Simulation summary

Co2Pt2Ni in Imm2, -2.25% biaxial strain in the (001) plane
functional: PBEsol+DMFT
Sommerfeld coefficient: 76.10 mJ/(mol K²)

Nb2Fe7 in Fmmm
functional: PBEsol+DMFT
Sommerfeld coefficient: 116.46 mJ/(mol K²)

Heusler TiCo2Ga
functional: PBEsol+DMFT
Sommerfeld coefficient: 20.272 mJ/(mol K²)

Pd3Te2 in R32, (0001) surface plane, film thickness 7.9 Å
functional: PBEsol+DMFT
Sommerfeld coefficient: 10.680 mJ/(mol K²)